* NiSn8 in P-62m: vdW-DF2 volume of the unit cell (Z = 1) 281.0 Å³